{"compound": "cubic NiSiTa", "space_group": "F-43m", "method": "PBEsol", "unit cell volume [Å³]": 176.7, "number of formula units Z": 4, "volume per atom [Å³]": 14.72}
{"compound": "hexagonal MoNbNi₃Si", "space_group": "P6₃mc", "method": "r2SCAN", "unit cell volume (Z = 2) [Å³]": 149.8}